Calculated properties

## Ag2HgGeTeS3 [Cm]
r²SCAN+rVV10 results
tellurium electric field gradient (V_zz): -50.7 ×10²¹ V/m²
Te quadrupolar asymmetry parameter η_Q: 0.64

## Ru2TiIn [P4/mmm]
DFT (r2SCAN) results
ruthenium electric field gradient (V_zz): -2.34 ×10²¹ V/m²
Ru quadrupolar asymmetry parameter η_Q: 0.00
absolute value of eQV_zz/h at the ruthenium nucleus: 26.0 MHz
highest-frequency Ru NQR line: 7.80 MHz
titanium electric field gradient (V_zz): 1.84 ×10²¹ V/m²
Ti quadrupolar asymmetry parameter η_Q: 0.00